Calculations on tetragonal Cr2TeO6 (space group No. 136) (300 K) with r²SCAN+U yield a frequency below which heat is carried (50%) of 100 cm-1 and a frequency below which heat is carried (90%) of 242 cm-1.
Calculations on cubic Mg6GeO8 (space group No. 225) (600 K) with DFT (r2SCAN) yield a frequency below which heat is carried (50%) of 110 cm-1 and a frequency below which heat is carried (90%) of 383 cm-1.
With DFT (r2SCAN), we obtain for BaSrSi (space group Pnma) (at 600 K) a frequency below which heat is carried (50%) of 29 cm-1 and a frequency below which heat is carried (90%) of 90 cm-1.
With DFT (r2SCAN), we obtain for monoclinic MgInF5 (space group No. 15) (300 K) a frequency below which heat is carried (50%) of 64 cm-1 and a frequency below which heat is carried (90%) of 250 cm-1.
Calculations on SrPtIrO6 (space group P312) (at 300 K) with DFT (r2SCAN) yield a frequency below which heat is carried (50%) of 67 cm-1 and a frequency below which heat is carried (90%) of 156 cm-1.
With r²SCAN+U, we obtain for tetragonal CrZrSbO6 (space group No. 102) (600 K) a frequency below which heat is carried (50%) of 85 cm-1 and a frequency below which heat is carried (90%) of 240 cm-1.
Calculations on tetragonal V3B2 (space group No. 127) (300 K) with DFT (r2SCAN) yield a frequency below which heat is carried (50%) of 165 cm-1 and a frequency below which heat is carried (90%) of 256 cm-1.
Calculations on rhombohedral Zr3Al4C6 (space group No. 166) (600 K) with DFT (r2SCAN) yield a frequency below which heat is carried (50%) of 158 cm-1 and a frequency below which heat is carried (90%) of 366 cm-1.